First-principles data

Compound, Symmetry, Functional, Result
monoclinic Mg5ZnO6, "C2/m, No. 12", rigid-ion Morse (force field), unit cell volume (Z = 2) 226.8 Å³
YNb5C6, C2/m, GGA-PBEsol, unit cell volume (24 atoms) 277.7 Å³
Mn8Ge, I4/mmm, SevenNet-0 (machine-learned potential), unit cell volume 202.8 Å³; number of formula units Z 2
tetragonal Ag2CoSnS4, "I-42m, No. 121", HSE, volume of the unit cell 368.4 Å³; number of formula units Z 2; volume per atom 23.03 Å³
orthorhombic In5Sb3Se3, "Pmm2, No. 25", HSE, conventional cell volume (11 atoms) 379.0 Å³
trigonal Co2SiGe2, "P-3m1, No. 164", HSE, unit cell volume (Z = 1) 63.05 Å³
Mg3Cd2Se5, R-3m, SOGGA, unit cell volume (hexagonal axes) 628.0 Å³; number of formula units Z 3
Ni3VO5, P-1, r²SCAN+U, volume of the conventional unit cell 358.9 Å³; number of formula units Z 4